DFT results

1. Sb2F7 (P21/m), interstitial H: r2SCAN+rVV10 with HSE06 band edges unpaired-spin count for q = +1 0.00, unpaired-spin count for q = 0 1, unpaired-spin count for q = -1 0.00
2. ordered Ga1.75Al0.25O3 (P-1), O-site N, 2i site at (0.29, 0.06, 0.28): r2SCAN with HSE06 band edges unpaired-spin count for q = +1 2, unpaired-spin count for q = 0 1, unpaired-spin count for q = -1 0.00
3. Mo2O4(P2O7) (Pnma), O-site N, Wyckoff 4c, x = 0.41, y = 0.25, z = 0.86: r2SCAN with HSE06 band edges unpaired-spin count for q = +1 0.00, unpaired-spin count for q = 0 1, unpaired-spin count for q = -1 0.00
4. LiSbF6 (R-3), Sb-site W: r2SCAN with HSE06 band edges (remark: further charges may be stable) unpaired-spin count for q = +1 0.00, unpaired-spin count for q = 0 1